First-principles data

PBEsol on HSE06 bands + SOC predicts that Y₂ScInN₄ (Cmmm) (-3% uniaxial deformation along [010]) (remark: doubtful) has an orientation-averaged electron mobility at 300 K of 205.2 cm²/(V s), an electron mobility parallel to the applied stress at 300 K of 88.78 cm²/(V s), an electron mobility μe at 300 K averaged over directions normal to the stress axis of 263.4 cm²/(V s), a directionally averaged hole mobility at 300 K of 58.57 cm²/(V s), a hole mobility along the stress direction at 300 K of 115.8 cm²/(V s) and a mean transverse hole mobility μh (⊥ loading axis, T = 300 K) of 29.96 cm²/(V s).
PBEsol on HSE06 bands + SOC gives NaLiS (F-43m) an orientation-averaged electron mobility at 300 K of 56.39 cm²/(V s).